Simulation summary

1. B1 NaI(100) contacted by cubic Nb3Al2C(100): r2SCAN+rVV10 with HSE06 band edges (remark: this method failed a lab check: a barrier's change between two metals on one substrate) electron barrier 1.12 eV, hole barrier 3.35 eV
2. trigonal CaI2(0001) contacted by tetragonal Nb21S8(110): r2SCAN+rVV10 with HSE06 band edges (remark: this method failed a lab check: a barrier's change between two metals on one substrate) electron barrier 0.563 eV, hole barrier 3.72 eV